Calculated properties

[the RPA on formation and cohesion (on PBEsol's orbitals)] ordered Na0.5Li2.5BN2 (Cmcm): E_coh (RPA) = 4.06 eV/atom, energy of formation from the elements within the RPA = -0.84 eV/atom
[the RPA on formation and cohesion (on PBEsol's orbitals)] Mg3Pd (P63/mmc): E_coh (RPA) = 2.32 eV/atom, energy of formation from the elements within the RPA = -0.41 eV/atom
[the RPA on formation and cohesion (on PBEsol's orbitals)] KSnSb (P63mc): E_coh (RPA) = 2.61 eV/atom